Calculated properties

When Ta4MoSe9S in R3m is calculated with r2SCAN+rVV10, the net spin moment with SOC is 2.37 μB per formula unit.
We ran r2SCAN meta-GGA on Cs4Be3O5 in C2/c and found that its hole effective mass at 9 degrees from the direction perpendicular to the ab plane is 4.7 m_0, its b-axis hole mass mh,b is 7.9 m_0 and its effective mass of holes at 9° to the a-axis is 17 m_0.
We ran r2SCAN meta-GGA on wurtzite-derived Zn2PN3 and found that its net spin moment is 0.00 μ_B/atom.
When HfNbCAs in P63mc is calculated with r2SCAN meta-GGA, the wavelength at the reflectance minimum is 480 nm and the reflectivity at the dip is 42 %.